DFT results

Task: estimate the r2SCAN result for Mn2RuSi (space group F-43m).
Answer: unit cell volume (16 atoms) 203.2 Å³

Task: estimate the r2SCAN result for Ti3TaC4 (space group Pm-3m).
Answer: unit cell volume (Z = 1) 83.20 Å³ and volume per atom 10.40 Å³

Task: estimate the r2SCAN result for Zr5NbC5 (space group C2/m).
Answer: unit cell volume (Z = 2) 304.3 Å³

Task: estimate the SevenNet-l3i5 (machine-learned potential) result for molybdenum diphosphide (MoP2) (space group Cmc2_1).
Answer: unit cell volume (12 atoms) 179.0 Å³

Q: What does r²SCAN+D4 give for rubidium-intercalated graphite (RbC8)?
A: The unit cell volume is 951.8 Å³ and the number of formula units Z is 8.

Q: What does HSE06 give for Pd10ZnAg (space group C2/m)?
A: The unit cell volume (Z = 2) is 361.2 Å³ and the volume per atom is 15.05 Å³.

Task: estimate the LDA result for Tl2O3 (space group R-3c).
Answer: unit cell volume (hexagonal axes, Z = 6) 425.0 Å³ and volume per atom 14.17 Å³

Q: What does PBEsol give for AlGaO3 (space group R3c)?
A: The unit cell volume (hexagonal axes, Z = 6) is 273.4 Å³ and the volume per atom is 9.114 Å³.

Task: estimate the r2SCAN result for ErScNi (space group Pmc2_1).
Answer: unit cell volume 244.6 Å³ and number of atoms in the cell 12

Q: What does PBEsol give for Sb4Al4P3As5 (space group Cm)?
A: The unit cell volume is 826.0 Å³ and the number of formula units Z is 2.

Q: What does SCAN+rVV10 give for Ca3SeO6 (space group R-3)?
A: The unit cell volume (hexagonal axes) is 363.6 Å³ and the number of formula units Z is 3.

Task: estimate the BEEF-vdW result for ScHf3Co2 (space group Fd-3m).
Answer: unit cell volume 1741 Å³ and number of atoms in the cell 96

Task: estimate the MACE-MPA-0 (machine-learned potential) result for Sr3GeSe (space group P3m1).
Answer: unit cell volume 180.0 Å³ and number of atoms in the cell 5

Q: What does MACE-MPA-0 (machine-learned potential) give for Au3Cu2 (space group I4/mmm)?
A: The unit cell volume is 157.3 Å³ and the number of formula units Z is 2.

Task: estimate the HSE06 result for RbKAgP (space group P2_1/m).
Answer: unit cell volume 242.3 Å³ and number of formula units Z 2

Q: What does r2SCAN give for LaPtAgSn2 (space group P4/nmm)?
A: The unit cell volume is 235.5 Å³ and the number of atoms in the cell is 10.

Q: What does r2SCAN give for MnPt4 (space group I4/m)?
A: The unit cell volume (10 atoms) is 151.2 Å³.

Task: estimate the r2SCAN result for lithium permanganate (LiMnO4) (space group Cmcm).
Answer: unit cell volume (24 atoms) 285.1 Å³ and volume per atom 11.88 Å³

Task: estimate the revPBE0 result for sodium monouranate (Na2UO4) (space group Cmmm).
Answer: unit cell volume (Z = 2) 237.2 Å³ and volume per atom 16.94 Å³

Task: estimate the LDA result for aurostibite (gold diantimonide).
Answer: unit cell volume (12 atoms) 290.8 Å³ and volume per atom 24.23 Å³

Q: What does PET-OMAD-S (machine-learned potential) give for LuCuO2 (space group P6_3/mmc)?
A: The unit cell volume (Z = 2) is 113.9 Å³ and the volume per atom is 14.24 Å³.

Task: estimate the SOGGA result for Ge3SeTe2 (space group P-3m1).
Answer: unit cell volume (Z = 1) 142.4 Å³ and volume per atom 23.73 Å³

Q: What does r2SCAN give for calcium nitride (Ca3N2) (space group C2/m)?
A: The unit cell volume is 369.0 Å³ and the number of atoms in the cell is 20.

Q: What does r2SCAN give for PtAlCu2 (space group I-4m2)?
A: The unit cell volume (8 atoms) is 103.9 Å³ and the volume per atom is 12.99 Å³.

Q: What does PET-OMAD-S (machine-learned potential) give for zinc tin arsenide (ZnSnAs2) (space group Pmm2)?
A: The unit cell volume (Z = 1) is 100.2 Å³ and the volume per atom is 25.04 Å³.

Task: estimate the SevenNet-l3i5 (machine-learned potential) result for MgCdCu3Ga (space group P6_3mc).
Answer: unit cell volume (12 atoms) 180.9 Å³

Task: estimate the PBEsol result for RbK2Cu3P2 (space group R-3m).
Answer: unit cell volume (hexagonal axes, 24 atoms) 551.9 Å³

Task: estimate the r2SCAN result for Nb8CuNi3Ag12 (space group R-3m).
Answer: unit cell volume (hexagonal axes, 72 atoms) 1206 Å³

Q: What does SevenNet-l3i5 (machine-learned potential) give for Hf2Zr2Ir2CoNi (space group P-4m2)?
A: The unit cell volume (Z = 1) is 137.3 Å³ and the volume per atom is 17.17 Å³.

Q: What does HSE06 give for CaAl2GaSi (space group I4mm)?
A: The unit cell volume is 194.5 Å³ and the number of formula units Z is 2.

Q: What does HSE06 give for tantalum pentoxide (Ta2O5) (space group Pmmn)?
A: The unit cell volume (14 atoms) is 192.8 Å³ and the volume per atom is 13.77 Å³.

Q: What does r²SCAN+U give for NaSr8Cu3(AsO4)7(SO4) (space group P1)?
A: The unit cell volume (52 atoms) is 802.9 Å³.